{"formula": "ordered W₀.₄Mo₀.₆", "sg": "I4/mmm, No. 139", "xc": "PBEsol+DMFT", "electronic specific heat coefficient [mJ/(mol K²)]": 1.256}
{"formula": "DyTiGe", "case": "film with its surfaces parallel to the (001) planes, roughly 8 Å in thickness, outermost Dy sites occupied by Sc", "xc": "PBEsol+DMFT", "electronic specific heat coefficient [mJ/(mol K²)]": 10.884}
{"formula": "spinel CdCr2O4", "sg": "Fd-3m", "xc": "r²SCAN+U", "vibrational entropy at 50 K [J/(mol K)]": 6.3, "vibrational entropy at 100 K [J/(mol K)]": 25.2, "vibrational entropy at 200 K [J/(mol K)]": 72.1, "vibrational entropy at 298 K [J/(mol K)]": 117.6, "vibrational entropy at 600 K [J/(mol K)]": 221.2, "vibrational entropy at 1000 K [J/(mol K)]": 305.2}
{"formula": "Ni₉ZnAs₂", "sg": "P4/mmm, No. 123", "xc": "PBEsol+DMFT", "electronic specific heat coefficient [mJ/(mol K²)]": 31.12}
{"formula": "Zr₃PdNiCuAl₃", "sg": "P-6, No. 174", "case": "under biaxial strain of -0.75% in the (11-20) plane", "xc": "PBEsol+DMFT", "electronic specific heat coefficient [mJ/(mol K²)]": 11.943}
{"formula": "pyrite PtP₂", "xc": "DFT (PBEsol)", "min. optical phonon freq. at Γ (imag. as negative) [cm^-1]": 126.4, "linear CTE α_avg (300 K) [10⁻⁶/K]": 4.941, "Grüneisen parameter at 300 K": 1.310, "C_p at 300 K [J/(mol K)]": 62.31, "S_298.15 [J/(mol K)]": 63.18}
{"formula": "CaNiGe₃", "sg": "I4mm, No. 107", "xc": "ab initio molecular dynamics (r²SCAN, at a learned potential's melting point)", "latent heat of fusion (AIMD) [kJ/mol]": 108.0, "relative volume change upon fusion [%]": 10.4, "volume of the solid at the calculated melting point from ab initio molecular dynamics [Å3/atom]": 19.14, "DFT-MD liquid density ρ_L at the computed T_m [g cm⁻³]": 4.98, "AIMD mean atomic diffusivity in the liquid at the calculated T_m [10⁻⁵ cm²/s]": 1.5, "AIMD density of states at the Fermi level of the liquid at the calculated melting point [per eV and atom]": 0.46}
{"formula": "ilmenite-type CuVO3", "sg": "R-3", "xc": "r2SCAN meta-GGA", "vibrational entropy at 50 K [J/(mol K)]": 6.0, "vibrational entropy at 100 K [J/(mol K)]": 23.5, "vibrational entropy at 200 K [J/(mol K)]": 63.5, "vibrational entropy at 298 K [J/(mol K)]": 98.0, "vibrational entropy at 600 K [J/(mol K)]": 173.0, "vibrational entropy at 1000 K [J/(mol K)]": 234.0}
{"formula": "PtP2O6", "sg": "Pmna", "xc": "r2SCAN meta-GGA", "C_v(50 K) [J/(mol K)]": 24.3, "C_v(100 K) [J/(mol K)]": 54.0, "C_v(200 K) [J/(mol K)]": 104.4, "C_v(298 K) [J/(mol K)]": 138.6, "C_v(600 K) [J/(mol K)]": 189.9, "C_v(1000 K) [J/(mol K)]": 209.7}
{"formula": "LaMg4Ge2", "sg": "P42/mnm", "xc": "r2SCAN meta-GGA", "energy above the convex hull [meV per atom]": 34, "cohesive energy of the solid [eV atom⁻¹]": 3.09, "density of states at the Fermi level [per eV per atom]": 0.29, "band-structure Sommerfeld coefficient γ_band [mJ/(mol K²)]": 4.83, "D_calc [g cm⁻³]": 4.06}
{"formula": "YRh₂B₂C", "sg": "I4/mmm, No. 139", "xc": "PBEsol+DMFT", "electronic specific heat coefficient [mJ/(mol K²)]": 4.308}
{"formula": "Sc₆SbAs₂P₃", "sg": "C2/m, No. 12", "xc": "r2SCAN meta-GGA", "energy above the convex hull [meV per atom]": 28, "cohesive energy of the solid [eV atom⁻¹]": 5.09, "density of states at the Fermi level [per eV per atom]": 0.13, "band-structure Sommerfeld coefficient γ_band [mJ/(mol K²)]": 3.7, "D_calc [g cm⁻³]": 4.30, "heat of formation with spin-orbit effects included [eV atom⁻¹]": -1.537}
{"formula": "MnFeTe4", "sg": "P2/m", "xc": "r²SCAN+rVV10", "energy above the convex hull [meV per atom]": 48, "cohesive energy of the solid [eV atom⁻¹]": 3.28, "density of states at the Fermi level [per eV per atom]": 0.47, "band-structure Sommerfeld coefficient γ_band [mJ/(mol K²)]": 6.60, "D_calc [g cm⁻³]": 6.76, "heat of formation with spin-orbit effects included [eV atom⁻¹]": -0.204}
{"formula": "Ta₂Co₅ZnB₂", "sg": "P4/mbm, No. 127", "xc": "r2SCAN meta-GGA", "energy above the convex hull [meV per atom]": 43, "cohesive energy of the solid [eV atom⁻¹]": 5.68, "density of states at the Fermi level [per eV per atom]": 0.50, "band-structure Sommerfeld coefficient γ_band [mJ/(mol K²)]": 11.7, "D_calc [g cm⁻³]": 11.36, "heat of formation with spin-orbit effects included [eV atom⁻¹]": -0.339}
{"formula": "Sc8Cu2Ag", "sg": "C2/m", "xc": "r2SCAN meta-GGA", "energy above the convex hull [meV per atom]": 96, "cohesive energy of the solid [eV atom⁻¹]": 3.97, "density of states at the Fermi level [per eV per atom]": 0.66, "band-structure Sommerfeld coefficient γ_band [mJ/(mol K²)]": 17.1, "D_calc [g cm⁻³]": 4.23}
{"formula": "an amorphous solid of 5.0% Ga, 25.0% Ge, 70.0% Se by atoms", "xc": "r²SCAN+rVV10", "remark": "a learned potential made the glass", "phonon entropy at 300 K [k_B per atom]": 4.82, "phonon zero-point energy [meV per atom]": 28.3}